Computed values

We ran RPBE on Sc5InN6 (space group P2/m, monoclinic) and found that its cell volume V is 144.7 Å³ and its number of formula units Z is 1.

We ran r2SCAN+U on Cu3WO5 (space group C2/m, monoclinic) and found that its unit cell volume (36 atoms) is 463.0 Å³ and its volume per atom is 12.86 Å³.

We ran SevenNet-l3i5+D3(BJ) (machine-learned potential) on InTe (space group R3m) and found that its unit cell volume (hexagonal axes) is 419.3 Å³ and its number of atoms in the cell is 12.

When GaAl3N2P2 (space group Pm, monoclinic) is calculated with PBEsol, the cell volume V is 118.9 Å³, the number of formula units Z is 1 and the volume per atom is 14.87 Å³.

We ran r2SCAN+rVV10 on tin monosulfide (space group Cmc21, orthorhombic) and found that its volume of the unit cell is 197.4 Å³, its number of formula units Z is 4 and its volume per atom is 24.68 Å³.

We ran PET-OMAD-S (machine-learned potential) on MgZnO2 (space group P4/mmm, tetragonal) and found that its unit cell volume is 38.19 Å³ and its number of formula units Z is 1.

When RbNa2Th6Mg8P8N6H (space group I4/mmm) is calculated with r2SCAN, the cell volume V (64 atoms) is 1277 Å³ and the volume per atom is 19.95 Å³.

When GaBPAs (space group P3m1, trigonal) is calculated with r2SCAN, the unit cell volume (4 atoms) is 67.54 Å³.

We ran optB86b-vdW on Na2TiP2 (space group Ibam, orthorhombic) and found that its volume of the conventional unit cell (20 atoms) is 470.2 Å³ and its volume per atom is 23.51 Å³.

We ran HSE06 on BaAl2Ge2 (space group Fmmm, orthorhombic) (remark: doubtful: it relaxed to a cell whose proportions differ from the given one's by over 8%) and found that its unit cell volume (20 atoms) is 475.1 Å³.

We ran PBEsol on β-tin telluride and found that its volume of the conventional unit cell (8 atoms) is 248.4 Å³ and its volume per atom is 31.05 Å³.

We ran PET-OMat-S (machine-learned potential) on CaSrHf2O6 (space group P4/mmm, tetragonal) and found that its unit-cell volume is 139.8 Å³ and its number of formula units Z is 1.

We ran HISS on La4Al2O (space group I4/mmm, tetragonal) and found that its volume of the unit cell is 406.2 Å³ and its number of atoms in the cell is 14.

When alpha-SnCN2H5I3 (space group Amm2) is calculated with PBE+D3, the conventional cell volume is 503.6 Å³, the number of formula units Z is 2 and the volume per atom is 20.98 Å³.

When NaCa8SmTi10Si10O50 (space group P1, triclinic) is calculated with r2SCAN, the conventional cell volume (Z = 1) is 921.6 Å³.

We ran r2SCAN on Y2RhSn (space group P4/mmm) and found that its volume of the unit cell is 93.28 Å³ and its number of atoms in the cell is 4.